crystal, space group, theory, result
C5H8Cl3MnNO, P2_1/c, r²SCAN+rVV10, principal EFG component Vzz at the N site 1.72 ×10²¹ V/m²; η of the EFG at N 0.06; N NQCC (absolute value) 0.849 MHz; N NQR frequency ν_NQR (highest line) 0.649 MHz; principal EFG component Vzz at the Mn site 1.98 ×10²¹ V/m²; η of the EFG at Mn 0.48
Na3VS4, P-421c, r2SCAN, principal EFG component Vzz at the V site -0.57 ×10²¹ V/m²; η of the EFG at V 0.08; V NQCC (absolute value) 0.714 MHz; V NQR frequency ν_NQR (highest line) 0.153 MHz